Computed values

formula; space group; theory; remark; optical extinction coefficient at a wavelength of 589 nm
ordered Mg1.5Hg0.5Ag; P4/mmm; r²SCAN-L; doubtful; 4.940